DFT results

NaSc2BiO6 (R3); TM; cell volume V (hexagonal axes, 30 atoms): 386.3 Å³
CdCu₃O₄ (R3m, rhombohedral); DFT (PBEsol); cell volume V (hexagonal axes): 290.4 Å³; number of formula units Z: 3
RuSi₂ (P4/mmm, tetragonal); DFT-LDA; cell volume V: 42.14 Å³; number of formula units Z: 1
Cs2Ag2ZnHgSe4 (C222); r2SCAN meta-GGA; cell volume V (20 atoms): 567.1 Å³; volume per atom: 28.36 Å³